formula & symmetry & functional & result \\
\hline
Li-Au-Zn-Cd compound Li$_{2}$AuZnCd$_{4}$ & R3m, #160 & PBEsol & unit cell volume (hexagonal axes, Z = 3) 413.9 Å³ \\
NaPTe$_{2}$Zr$_{2}$ & R-3m, #166 & BEEF-vdW & unit cell volume (hexagonal axes) 442.7 Å³; number of atoms in the cell 18 \\
Mo-In-Zn compound MoInZn$_{2}$ & P4/mmm, #123 & PET-OMat-S (machine-learned potential) & unit cell volume (Z = 1) 70.70 Å³ \\
Ga$_{4}$InPSb$_{4}$ & Cm, #8 & PBEsol & unit cell volume 556.0 Å³; number of atoms in the cell 20 \\
CdZnSeTe & Pmm2 & LDA & unit cell volume 109.4 Å³; number of atoms in the cell 4 \\
cadmium mercury telluride (Cd$_{4}$HgTe$_{5}$) & Cm, #8 & r2SCAN & unit cell volume 706.0 Å³; number of formula units Z 2; volume per atom 35.30 Å³ \\
CaNi$_{2}$O$_{8}$P$_{2}$ & C2/c, #15 & r2SCAN+U & unit cell volume 1224 Å³; number of atoms in the cell 104 \\
BaSrHf2O6 & P4/mmm & PBEsol & unit cell volume 140.0 Å³; number of formula units Z 1; volume per atom 14.00 Å³ \\
vanadium sulfide (V$_{2}$S) & P4/nmm, #129 & r2SCAN & unit cell volume 88.50 Å³; number of formula units Z 2 \\
C6H2N2TeBr2 & P21/c & r2SCAN & unit cell volume 850.2 Å³; number of formula units Z 4 \\
magnesium molybdenum nitride (Mg$_{3}$MoN$_{4}$) & P1, #1 & r2SCAN & unit cell volume (24 atoms) 245.3 Å³; volume per atom 10.22 Å³ \\
GeIr$_{2}$LaSi & I4mm, #107 & PBEsol & unit cell volume 177.5 Å³; number of atoms in the cell 10 \\